CeVO₄ (cerium vanadium oxide) in I4₁/amd, tetragonal by r2SCAN+U shifted to the HSE06 gap → long-wavelength limit of the optical refractive index n∞ 2.07, electronic dielectric constant 4.28, n at 589 nm 2.20, long-wavelength birefringence 0.201, birefringence value (Δn) at λ = 589 nm 0.239, direct absorption onset at α = 1 μm⁻¹ 2.48 eV
C14H12F2N4S2 in P-1 by r2SCAN+rVV10 shifted to the HSE06 gap → long-wavelength limit of the optical refractive index n∞ 1.85, electronic dielectric constant 3.42, n at 589 nm 1.92, long-wavelength birefringence 0.329, birefringence value (Δn) at λ = 589 nm 0.376, Abbe number (νd) 16
SrAcVO₄ (strontium actinium vanadium oxide) in I4mm, tetragonal by r2SCAN+U shifted to the HSE06 gap → long-wavelength limit of the optical refractive index n∞ 2.05, electronic dielectric constant 4.22, n at 589 nm 2.10, long-wavelength birefringence 0.048, birefringence value (Δn) at λ = 589 nm 0.060, direct absorption onset at α = 1 μm⁻¹ 3.72 eV
LiCoP₂O₇ in P1, triclinic by r2SCAN+U shifted to the HSE06 gap → long-wavelength limit of the optical refractive index n∞ 1.85, electronic dielectric constant 3.41, n at 589 nm 1.94, long-wavelength birefringence 0.085, birefringence value (Δn) at λ = 589 nm 0.124, Abbe number (νd) 9.1
Cs₂MnI₂Br₄ in I4/mmm, tetragonal by r2SCAN+U+rVV10 shifted to the HSE06 gap → long-wavelength limit of the optical refractive index n∞ 2.60, electronic dielectric constant 6.75, n at 589 nm 2.10, long-wavelength birefringence 0.233, birefringence value (Δn) at λ = 589 nm 1.090, direct absorption onset at α = 1 μm⁻¹ 1.04 eV
CuGaIBr₃ in P1, triclinic by r2SCAN+rVV10 shifted to the HSE06 gap → long-wavelength limit of the optical refractive index n∞ 2.00, electronic dielectric constant 4.02, n at 589 nm 2.08, long-wavelength birefringence 0.065, birefringence value (Δn) at λ = 589 nm 0.082, Abbe number (νd) 18
K₆O(AsO₄)Cl in F4̄3m, cubic by r2SCAN shifted to the HSE06 gap → long-wavelength limit of the optical refractive index n∞ 1.56, electronic dielectric constant 2.42, n at 589 nm 1.59, Abbe number (νd) 22, direct absorption onset at α = 1 μm⁻¹ 3.11 eV, theoretical absorption onset relative to the band gap 0.07 eV
BaMgIrO₆ (barium magnesium iridium oxide) in P312, trigonal by r2SCAN shifted to the HSE06 gap → long-wavelength limit of the optical refractive index n∞ 2.75, electronic dielectric constant 7.55, n at 589 nm 1.96, long-wavelength birefringence 0.115, birefringence value (Δn) at λ = 589 nm 0.513, direct absorption onset at α = 1 μm⁻¹ 1.30 eV
Cu₂(PO₄)F in C2/c, monoclinic by r2SCAN shifted to the HSE06 gap → long-wavelength limit of the optical refractive index n∞ 1.81, electronic dielectric constant 3.27, n at 589 nm 1.85, long-wavelength birefringence 0.042, birefringence value (Δn) at λ = 589 nm 0.050, Abbe number (νd) 24
LiInSeS in I2₁2₁2₁, orthorhombic by r2SCAN shifted to the HSE06 gap → long-wavelength limit of the optical refractive index n∞ 2.25, electronic dielectric constant 5.06, n at 589 nm 2.38, long-wavelength birefringence 0.016, birefringence value (Δn) at λ = 589 nm 0.021, Abbe number (νd) 11
LiAcBiH in P3m1 by r2SCAN shifted to the HSE06 gap+SOC → long-wavelength limit of the optical refractive index n∞ 3.32, electronic dielectric constant 11.0, n at 589 nm 4.88, long-wavelength birefringence 0.116, birefringence value (Δn) at λ = 589 nm 0.358, direct absorption onset at α = 1 μm⁻¹ 1.74 eV
Rb₂AuGaH₆ (rubidium gold gallium hydride) in Cm, monoclinic by r2SCAN shifted to the HSE06 gap → long-wavelength limit of the optical refractive index n∞ 1.78, electronic dielectric constant 3.17, n at 589 nm 1.83, long-wavelength birefringence 0.015, birefringence value (Δn) at λ = 589 nm 0.009, Abbe number (νd) 22
Fe₂(OH)₃Cl in P2₁/c, monoclinic by r2SCAN+U shifted to the HSE06 gap → long-wavelength limit of the optical refractive index n∞ 1.74, electronic dielectric constant 3.04, n at 589 nm 1.77, long-wavelength birefringence 0.013, birefringence value (Δn) at λ = 589 nm 0.014, Abbe number (νd) 37
Tl₂LaNpSe₄ (thallium lanthanum neptunium selenide) in P2/m, monoclinic by r2SCAN+rVV10 shifted to the HSE06 gap → long-wavelength limit of the optical refractive index n∞ 2.70, electronic dielectric constant 7.27, n at 589 nm 3.07, long-wavelength birefringence 0.121, birefringence value (Δn) at λ = 589 nm 0.559, direct absorption onset at α = 1 μm⁻¹ 2.01 eV
La₂B₈O₁₅ in P2/c, monoclinic by r2SCAN shifted to the HSE06 gap → long-wavelength limit of the optical refractive index n∞ 1.76, electronic dielectric constant 3.11, n at 589 nm 1.78, long-wavelength birefringence 0.009, birefringence value (Δn) at λ = 589 nm 0.009, Abbe number (νd) 86
BaTa2O3(AsO4)2 in R-3m by r2SCAN shifted to the HSE06 gap → long-wavelength limit of the optical refractive index n∞ 1.84, electronic dielectric constant 3.39, n at 589 nm 1.88, long-wavelength birefringence 0.012, birefringence value (Δn) at λ = 589 nm 0.020, Abbe number (νd) 32
Cu2As2O7 in C2/m by r2SCAN shifted to the HSE06 gap → long-wavelength limit of the optical refractive index n∞ 1.91, electronic dielectric constant 3.64, n at 589 nm 1.96, long-wavelength birefringence 0.099, birefringence value (Δn) at λ = 589 nm 0.119, Abbe number (νd) 22
C₂₄H₃₀Cd₂N₂O₁₀ in P1̄, triclinic by r2SCAN+rVV10 shifted to the HSE06 gap → long-wavelength limit of the optical refractive index n∞ 1.70, electronic dielectric constant 2.90, n at 589 nm 1.73, long-wavelength birefringence 0.170, birefringence value (Δn) at λ = 589 nm 0.188, Abbe number (νd) 36
Rb₂TlZnCl₅ (rubidium thallium zinc chloride) in I4/mcm, tetragonal by r2SCAN+rVV10 shifted to the HSE06 gap → long-wavelength limit of the optical refractive index n∞ 1.75, electronic dielectric constant 3.08, n at 589 nm 1.79, long-wavelength birefringence 0.026, birefringence value (Δn) at λ = 589 nm 0.032, Abbe number (νd) 34
SrIn2Se4 in Cccm by r2SCAN+rVV10 shifted to the HSE06 gap → long-wavelength limit of the optical refractive index n∞ 2.51, electronic dielectric constant 6.28, n at 589 nm 2.71, long-wavelength birefringence 0.228, birefringence value (Δn) at λ = 589 nm 0.285, direct absorption onset at α = 1 μm⁻¹ 2.79 eV
C13H10Cl2N2PtS in P-1 by r2SCAN+rVV10 shifted to the HSE06 gap → long-wavelength limit of the optical refractive index n∞ 2.11, electronic dielectric constant 4.46, n at 589 nm 2.41, long-wavelength birefringence 0.799, birefringence value (Δn) at λ = 589 nm 1.285, direct absorption onset at α = 1 μm⁻¹ 2.31 eV
NiFe₅O₈ (nickel iron oxide) in C2/m, monoclinic by r2SCAN+U shifted to the HSE06 gap → long-wavelength limit of the optical refractive index n∞ 2.39, electronic dielectric constant 5.71, n at 589 nm 2.46, long-wavelength birefringence 0.128, birefringence value (Δn) at λ = 589 nm 0.251, direct absorption onset at α = 1 μm⁻¹ 1.35 eV
Cs-K-Sn-Bi compound CsKSn₂Bi₂ in P3m1, trigonal by r2SCAN+rVV10 shifted to the HSE06 gap → long-wavelength limit of the optical refractive index n∞ 3.89, electronic dielectric constant 15.1, n at 589 nm 4.16, long-wavelength birefringence 0.410, birefringence value (Δn) at λ = 589 nm 1.322, direct absorption onset at α = 1 μm⁻¹ 0.28 eV
SiH₂Cl₆ in C2/c, monoclinic by r2SCAN+rVV10 shifted to the HSE06 gap → long-wavelength limit of the optical refractive index n∞ 1.63, electronic dielectric constant 2.66, n at 589 nm 1.65, long-wavelength birefringence 0.051, birefringence value (Δn) at λ = 589 nm 0.053, Abbe number (νd) 53